Calculated properties

We ran r²SCAN on Cu<sub>2</sub>NiS<sub>3</sub> (Cc, #9) and found that its DOS at E<sub>F</sub> is 0.63 per eV per atom. When SrRuIrP2 (I-4m2) is calculated with r²SCAN, the DOS at E<sub>F</sub> is 0.30 per eV per atom. When La<sub>2</sub>Cu<sub>3</sub>Ga<sub>4</sub>Sn (P-4m2, #115) is calculated with r²SCAN, the DOS at E<sub>F</sub> is 0.37 per eV per atom. When FeAlAm<sub>3</sub>S<sub>7</sub> (P6<sub>3</sub>, #173) is calculated with r²SCAN, the DOS at E<sub>F</sub> is 0.63 per eV per atom. When La<sub>2</sub>AlSi (P2<sub>1</sub>/m, #11) is calculated with r²SCAN, the DOS at E<sub>F</sub> is 0.41 per eV per atom. When Sr<sub>2</sub>Cu<sub>3</sub>GaAl<sub>4</sub> (P-4m2, #115) is calculated with r²SCAN, the DOS at E<sub>F</sub> is 0.42 per eV per atom. We ran r²SCAN on Al<sub>23</sub>B<sub>50</sub> (P-1, #2) and found that its DOS at E<sub>F</sub> is 0.090 per eV per atom. We ran r²SCAN on Hf2Nb3Ga4 (P21/c) and found that its DOS at E<sub>F</sub> is 0.54 per eV per atom. When Ta<sub>4</sub>Mo<sub>3</sub>Fe (Pmmm, #47) is calculated with r²SCAN, the DOS at E<sub>F</sub> is 0.53 per eV per atom. When Mg<sub>2</sub>TlIn (R-3m, #166) is calculated with r²SCAN, the DOS at E<sub>F</sub> is 0.34 per eV per atom. We ran r²SCAN on Zr3FeGe3 (C2/m) and found that its DOS at E<sub>F</sub> is 0.39 per eV per atom. We ran r2SCAN+U on Ba6Y3Cu6Co3O22 (P2/m) and found that its DOS at E<sub>F</sub> is 0.093 per eV per atom. We ran r²SCAN on Y<sub>3</sub>Co<sub>13</sub>B<sub>2</sub> (P6/mmm, #191) and found that its DOS at E<sub>F</sub> is 0.91 per eV per atom. We ran r²SCAN on LaScAu<sub>4</sub>In<sub>2</sub> (R-3m, #166) and found that its DOS at E<sub>F</sub> is 0.49 per eV per atom. We ran r²SCAN on SrCoGa<sub>3</sub> (P6<sub>3</sub>/mmc, #194) and found that its DOS at E<sub>F</sub> is 0.23 per eV per atom. We ran r²SCAN on Ti2AlC MAX phase (P63/mmc) and found that its DOS at E<sub>F</sub> is 0.31 per eV per atom. When Sr<sub>2</sub>Ir<sub>3</sub>CuSb<sub>4</sub> (P-4m2, #115) is calculated with r²SCAN, the DOS at E<sub>F</sub> is 0.46 per eV per atom. We ran r²SCAN on Ta<sub>6</sub>Nb<sub>5</sub>Sb (Immm, #71) and found that its DOS at E<sub>F</sub> is 1.09 per eV per atom. We ran r²SCAN on YCoGa2 (Cmmm) and found that its DOS at E<sub>F</sub> is 0.48 per eV per atom. We ran r²SCAN on Pu<sub>2</sub>Rh<sub>3</sub>Si (R-3m, #166) and found that its DOS at E<sub>F</sub> is 0.75 per eV per atom. When Sc<sub>5</sub>Ag (P4/mmm, #123) is calculated with r²SCAN, the DOS at E<sub>F</sub> is 0.87 per eV per atom. When Pt<sub>2</sub>IrS<sub>6</sub> (C2/m, #12) is calculated with r2SCAN+rVV10, the DOS at E<sub>F</sub> is 0.45 per eV per atom. We ran r²SCAN on Ba2Sr2Au3 (I213) and found that its DOS at E<sub>F</sub> is 0.65 per eV per atom. We ran r²SCAN on HfTi<sub>3</sub>P (Pnma, #62) and found that its DOS at E<sub>F</sub> is 0.78 per eV per atom. When ScZn<sub>2</sub>Al (Ama2, #40) is calculated with r²SCAN, the DOS at E<sub>F</sub> is 0.40 per eV per atom. When SrY2Au2 (P4/mbm) is calculated with r²SCAN, the DOS at E<sub>F</sub> is 0.93 per eV per atom. We ran r2SCAN+rVV10 on Tc<sub>2</sub>Cl<sub>8</sub>F (C2/m, #12) and found that its DOS at E<sub>F</sub> is 0.63 per eV per atom. We ran r²SCAN on V<sub>2</sub>W<sub>3</sub>Mo (C2/m, #12) and found that its DOS at E<sub>F</sub> is 0.48 per eV per atom. We ran r²SCAN on Ni<sub>2</sub>PtSi<sub>4</sub> (R-3m, #166) and found that its DOS at E<sub>F</sub> is 0.25 per eV per atom. We ran r²SCAN on PrMgSi2 (I41/amd) and found that its DOS at E<sub>F</sub> is 0.20 per eV per atom. When GdNiZn (P-62m, #189) is calculated with r²SCAN, the DOS at E<sub>F</sub> is 0.69 per eV per atom. When CaMg<sub>3</sub>Cu<sub>8</sub> (R3m, #160) is calculated with r²SCAN, the DOS at E<sub>F</sub> is 0.40 per eV per atom.